Calculated properties

According to SevenNet-0 (machine-learned potential), CrGa2Sb2 in Ibam has a unit cell volume (20 atoms) of 409.3 Å³.
According to r²SCAN, Cr2PoTe2 in C2/c has a volume of the unit cell of 1062 Å³ and a number of atoms in the cell of 40.
According to r²SCAN, RuOsSi2 in Fm-3m has a volume of the conventional unit cell (Z = 4) of 200.2 Å³.
At the SevenNet-0+D3(BJ) (machine-learned potential) level, RbGaO2 in I41/amd shows a volume of the conventional unit cell (16 atoms) of 296.2 Å³.
At the r²SCAN level, ZnGeO2 in P212121 shows a unit cell volume (16 atoms) of 229.1 Å³.
According to GFN1-xTB (tight binding), W3MoTeSe7 in Pm (remark: doubtful: it relaxed to a cell whose proportions differ from the given one's by over 8%) has a conventional cell volume of 231.5 Å³ and a number of formula units Z of 1.
At the GGA-PBEsol level, La2NiSb in Amm2 shows a volume of the conventional unit cell of 210.7 Å³ and a number of atoms in the cell of 8.
According to GGA-PBE, V3Co2Si in Fd-3m has a cell volume V (96 atoms) of 1181 Å³.
According to GGA-PBEsol, Be2Zn5Se2Te5 in R3m has a unit cell volume (hexagonal axes) of 1039 Å³, a number of formula units Z of 3 and a volume per atom of 24.75 Å³.
At the GGA-PBEsol level, Ba3Hf2PbO9 in P-3m1 shows a unit-cell volume of 221.2 Å³ and a number of formula units Z of 1.
According to GGA-PBEsol, InP has a cell volume V (8 atoms) of 203.4 Å³ and a volume per atom of 25.43 Å³.
According to r²SCAN, Al2SiTe in P-3m1 has a unit-cell volume (8 atoms) of 213.5 Å³ and a volume per atom of 26.69 Å³.
At the MACE-MPA-0 (machine-learned potential) level, VNi2 in C2/m shows a volume of the conventional unit cell of 69.40 Å³, a number of atoms in the cell of 6 and a volume per atom of 11.57 Å³.
According to PBE0, Zn2GeSiSb4 in I-4 has a unit cell volume of 448.1 Å³, a number of atoms in the cell of 16 and a volume per atom of 28.01 Å³.
At the r²SCAN level, AgSbS2 in I41/amd shows a unit cell volume of 338.2 Å³ and a number of atoms in the cell of 16.
At the r²SCAN level, ScNi2Si2 in I4/mmm shows a conventional cell volume of 137.2 Å³, a number of formula units Z of 2 and a volume per atom of 13.72 Å³.